First-principles data

compound	symmetry	theory	remark	result
SnInRh4Mg2	P4/mmm	r2SCAN	-	ΔE_hull 0.0 meV/atom; cohesion energy 4.52 eV atom⁻¹; density of states at the Fermi level 0.19 per eV per atom; unenhanced Sommerfeld coefficient γ 3.52 mJ/(mol K²); density ρ 9.28 g/cm³; formation energy E_f calculated with spin–orbit coupling (SOC) -0.658 eV atom⁻¹
Au2Y3Si3	Cmcm	r2SCAN	-	ΔE_hull 52 meV/atom; cohesion energy 5.01 eV atom⁻¹; density of states at the Fermi level 0.38 per eV per atom; unenhanced Sommerfeld coefficient γ 7.12 mJ/(mol K²); density ρ 7.66 g/cm³; formation energy E_f calculated with spin–orbit coupling (SOC) -0.881 eV atom⁻¹
Rb3As2	C2/c	r²SCAN+rVV10	-	ΔE_hull 19 meV/atom; cohesion energy 2.23 eV atom⁻¹; density of states at the Fermi level 0.68 per eV per atom; unenhanced Sommerfeld coefficient γ 8.00 mJ/(mol K²); density ρ 3.77 g/cm³
Ru2MgGe	Fm-3m	r2SCAN	-	ΔE_hull 115 meV/atom; cohesion energy 4.71 eV atom⁻¹; density of states at the Fermi level 0.86 per eV per atom; unenhanced Sommerfeld coefficient γ 8.12 mJ/(mol K²); density ρ 8.98 g/cm³
Ni15PdZn4	P4/mmm	r2SCAN	-	ΔE_hull 62 meV/atom; cohesion energy 4.06 eV atom⁻¹; density of states at the Fermi level 0.82 per eV per atom; unenhanced Sommerfeld coefficient γ 38.6 mJ/(mol K²); density ρ 9.30 g/cm³
NiCu3	Cmmm	r2SCAN	-	ΔE_hull 61 meV/atom; cohesion energy 4.02 eV atom⁻¹; density of states at the Fermi level 0.45 per eV per atom; unenhanced Sommerfeld coefficient γ 4.24 mJ/(mol K²); density ρ 9.24 g/cm³
Ru2Sc3Y	P4/mmm	r2SCAN	-	ΔE_hull 54 meV/atom; cohesion energy 5.22 eV atom⁻¹; density of states at the Fermi level 0.73 per eV per atom; unenhanced Sommerfeld coefficient γ 10.32 mJ/(mol K²); density ρ 5.75 g/cm³
Al3CuPd2Hf3	P-62m	r2SCAN	-	ΔE_hull 36 meV/atom; cohesion energy 5.30 eV atom⁻¹; density of states at the Fermi level 0.40 per eV per atom; unenhanced Sommerfeld coefficient γ 8.46 mJ/(mol K²); density ρ 9.74 g/cm³; formation energy E_f calculated with spin–orbit coupling (SOC) -0.639 eV atom⁻¹
SnNi2La5	I4/mcm	r2SCAN	-	ΔE_hull 30 meV/atom; cohesion energy 4.44 eV atom⁻¹; density of states at the Fermi level 0.87 per eV per atom; unenhanced Sommerfeld coefficient γ 16.40 mJ/(mol K²); density ρ 6.79 g/cm³; formation energy E_f calculated with spin–orbit coupling (SOC) -0.412 eV atom⁻¹
AlIr5Mg2B2	P4/mbm	r2SCAN	-	ΔE_hull 0.0 meV/atom; cohesion energy 6.17 eV atom⁻¹; density of states at the Fermi level 0.25 per eV per atom; unenhanced Sommerfeld coefficient γ 5.9 mJ/(mol K²); density ρ 13.66 g/cm³; formation energy E_f calculated with spin–orbit coupling (SOC) -0.644 eV atom⁻¹
Nb2MnNi3	P63/mmc	r2SCAN	-	ΔE_hull 53 meV/atom; cohesion energy 5.20 eV atom⁻¹; density of states at the Fermi level 0.95 per eV per atom; unenhanced Sommerfeld coefficient γ 13.38 mJ/(mol K²); density ρ 8.72 g/cm³
HfZnGa	C2/m	r2SCAN	-	ΔE_hull 17 meV/atom; cohesion energy 4.00 eV atom⁻¹; density of states at the Fermi level 0.32 per eV per atom; unenhanced Sommerfeld coefficient γ 2.25 mJ/(mol K²); density ρ 10.47 g/cm³; formation energy E_f calculated with spin–orbit coupling (SOC) -0.440 eV atom⁻¹
V5Ir4Pd	P4/mmm	r2SCAN	-	ΔE_hull 66 meV/atom; cohesion energy 6.09 eV atom⁻¹; density of states at the Fermi level 0.94 per eV per atom; unenhanced Sommerfeld coefficient γ 22.1 mJ/(mol K²); density ρ 13.63 g/cm³; formation energy E_f calculated with spin–orbit coupling (SOC) -0.493 eV atom⁻¹
ZrSc2Te4	C2/m	r²SCAN+rVV10	-	ΔE_hull 30 meV/atom; cohesion energy 4.80 eV atom⁻¹; density of states at the Fermi level 0.23 per eV per atom; unenhanced Sommerfeld coefficient γ 3.85 mJ/(mol K²); density ρ 5.82 g/cm³; formation energy E_f calculated with spin–orbit coupling (SOC) -1.298 eV atom⁻¹
Mn4LaGe6	Cm	r2SCAN	-	ΔE_hull 189 meV/atom; cohesion energy 3.81 eV atom⁻¹; density of states at the Fermi level 0.35 per eV per atom; unenhanced Sommerfeld coefficient γ 9.0 mJ/(mol K²); density ρ 6.56 g/cm³
CoFe4Ge2	R-3m	r2SCAN	-	ΔE_hull 100 meV/atom; cohesion energy 4.46 eV atom⁻¹; density of states at the Fermi level 0.53 per eV per atom; unenhanced Sommerfeld coefficient γ 8.75 mJ/(mol K²); density ρ 8.36 g/cm³
GaAg3Pd4	I4/mmm	r2SCAN	-	ΔE_hull 31 meV/atom; cohesion energy 3.74 eV atom⁻¹; density of states at the Fermi level 0.22 per eV per atom; unenhanced Sommerfeld coefficient γ 4.24 mJ/(mol K²); density ρ 10.89 g/cm³
BiSnPd4Mg2	R-3m	r2SCAN	-	ΔE_hull 43 meV/atom; cohesion energy 3.73 eV atom⁻¹; density of states at the Fermi level 0.33 per eV per atom; unenhanced Sommerfeld coefficient γ 6.16 mJ/(mol K²); density ρ 9.48 g/cm³; formation energy E_f calculated with spin–orbit coupling (SOC) -0.527 eV atom⁻¹
La2Cu	Cmcm	r2SCAN	-	ΔE_hull 71 meV/atom; cohesion energy 3.96 eV atom⁻¹; density of states at the Fermi level 1.19 per eV per atom; unenhanced Sommerfeld coefficient γ 8.43 mJ/(mol K²); density ρ 6.63 g/cm³
GaPdU	P-62m	r2SCAN	-	ΔE_hull 28 meV/atom; cohesion energy 4.68 eV atom⁻¹; density of states at the Fermi level 0.99 per eV per atom; unenhanced Sommerfeld coefficient γ 6.96 mJ/(mol K²); density ρ 11.51 g/cm³; formation energy E_f calculated with spin–orbit coupling (SOC) -0.552 eV atom⁻¹
Pt6GdCe	P4/mmm	r2SCAN	-	ΔE_hull 0.0 meV/atom; cohesion energy 6.28 eV atom⁻¹; density of states at the Fermi level 0.43 per eV per atom; unenhanced Sommerfeld coefficient γ 8.08 mJ/(mol K²); density ρ 17.29 g/cm³; formation energy E_f calculated with spin–orbit coupling (SOC) -0.979 eV atom⁻¹
Sc8P3NSe3	R-3m	r2SCAN	-	ΔE_hull 114 meV/atom; cohesion energy 5.32 eV atom⁻¹; density of states at the Fermi level 0.53 per eV per atom; unenhanced Sommerfeld coefficient γ 18.8 mJ/(mol K²); density ρ 3.95 g/cm³
TaAm2CrO6	C2/m	r²SCAN+U	-	ΔE_hull 31 meV/atom; density of states at the Fermi level 0.08 per eV per atom; unenhanced Sommerfeld coefficient γ 1.8 mJ/(mol K²); density ρ 11.06 g/cm³; formation energy E_f calculated with spin–orbit coupling (SOC) -3.019 eV atom⁻¹
SnY4GeSe2	I-4m2	r²SCAN+rVV10	-	ΔE_hull 36 meV/atom; cohesion energy 5.36 eV atom⁻¹; density of states at the Fermi level 0.14 per eV per atom; unenhanced Sommerfeld coefficient γ 2.64 mJ/(mol K²); density ρ 5.66 g/cm³; formation energy E_f calculated with spin–orbit coupling (SOC) -1.570 eV atom⁻¹
RuMnTaZr	P4mm	r2SCAN	-	ΔE_hull 96 meV/atom; cohesion energy 6.12 eV atom⁻¹; density of states at the Fermi level 0.23 per eV per atom; unenhanced Sommerfeld coefficient γ 2.16 mJ/(mol K²); density ρ 11.29 g/cm³; formation energy E_f calculated with spin–orbit coupling (SOC) -0.335 eV atom⁻¹
NdAuSn	P63mc	r2SCAN	4f levels left out	ΔE_hull 22 meV/atom; density of states at the Fermi level 0.14 per eV per atom; unenhanced Sommerfeld coefficient γ 1.02 mJ/(mol K²); density ρ 10.18 g/cm³; formation energy E_f calculated with spin–orbit coupling (SOC) -0.927 eV atom⁻¹
AlGa2Ti9	P4/mmm	r2SCAN	-	ΔE_hull 17 meV/atom; cohesion energy 4.60 eV atom⁻¹; density of states at the Fermi level 0.87 per eV per atom; unenhanced Sommerfeld coefficient γ 24.6 mJ/(mol K²); density ρ 5.07 g/cm³
Cu8Ge	I4/mmm	r2SCAN	-	ΔE_hull 10 meV/atom; cohesion energy 3.88 eV atom⁻¹; density of states at the Fermi level 0.28 per eV per atom; unenhanced Sommerfeld coefficient γ 6.03 mJ/(mol K²); density ρ 9.06 g/cm³
Bi2In2Sr2Sb	C2/m	r²SCAN+rVV10	-	ΔE_hull 130 meV/atom; cohesion energy 3.02 eV atom⁻¹; density of states at the Fermi level 0.30 per eV per atom; unenhanced Sommerfeld coefficient γ 5.04 mJ/(mol K²); density ρ 6.76 g/cm³; formation energy E_f calculated with spin–orbit coupling (SOC) -0.580 eV atom⁻¹
RhNb4	Fmmm	r2SCAN	-	ΔE_hull 111 meV/atom; cohesion energy 6.38 eV atom⁻¹; density of states at the Fermi level 1.09 per eV per atom; unenhanced Sommerfeld coefficient γ 12.90 mJ/(mol K²); density ρ 9.20 g/cm³
CdHgRb2Sb2	P-6m2	r²SCAN+rVV10	-	ΔE_hull 6 meV/atom; cohesion energy 2.03 eV atom⁻¹; density of states at the Fermi level 0.017 per eV per atom; unenhanced Sommerfeld coefficient γ 0.24 mJ/(mol K²); density ρ 5.56 g/cm³; formation energy E_f calculated with spin–orbit coupling (SOC) -0.490 eV atom⁻¹
AgTlSbBr6	P-31c	r²SCAN+rVV10	-	ΔE_hull 55 meV/atom; cohesion energy 2.49 eV atom⁻¹; density of states at the Fermi level 0.49 per eV per atom; unenhanced Sommerfeld coefficient γ 10.44 mJ/(mol K²); density ρ 5.23 g/cm³; formation energy E_f calculated with spin–orbit coupling (SOC) -0.561 eV atom⁻¹